| formula | space group | method | result |
|---|---|---|---|
| RbNiRhCl6 | P312 | r2SCAN+U+rVV10 | site moments (Ni) 1.68 μB; site moments (Cl) 0.04 μB |
| ScFe4Ga | F-43m | r2SCAN | site moments (Sc) -0.46 μB; site moments (Fe) 2.54 μB; site moments (Ga) -0.13 μB |
| YNi3Si2 | P6/mmm | r2SCAN | site moments (Y) 0.04 μB; site moments (Ni) 0.24 μB |
| V6CrRu5 | Immm | r2SCAN | site moments (Cr) -1.34 μB |
| HfVO4 | C2/m | r2SCAN+U | site moments (V) 0.74 μB |
| YbMn4Cm3O12 | Pm | r2SCAN+U | site moments (Yb) 0.78 μB |
| TiCuZn | P-62m | r2SCAN | site moments (Ti) 0.50 μB |
| Gd3AmZr4O14 | R-3m | r2SCAN | site moments (Gd) 6.85 μB; site moments (Am) -5.43 μB |
| La6In2Ge | P-62m | r2SCAN | site moments (In) -0.12 μB; site moments (Ge) -0.06 μB |
| Mo2MnFe3 | P63/mmc | r2SCAN | site moments (Mo) 0.04 μB; site moments (Mn) 2.92 μB |
| MnNpCl5 | C2/c | r2SCAN+U+rVV10 | site moments (Mn) 4.35 μB; site moments (Np) -3.67 μB |
| CrV2Te6 | C2/m | r2SCAN+rVV10 | site moments (Cr) 2.98 μB; site moments (V) 1.53 μB |
| TiPdBi | I4/mmm | r2SCAN | site moments (Ti) 0.83 μB; site moments (Pd) 0.07 μB |
| MnRh14Cu | P4/mmm | r2SCAN | site moments (Mn) 3.69 μB; site moments (Cu) -0.05 μB |
| RbTiCl4 | C2/c | r2SCAN+U+rVV10 | site moments (Ti) 0.82 μB |
| NaNiNpS3 | Cmcm | r2SCAN | site moments (Ni) -0.99 μB; site moments (Np) 3.15 μB |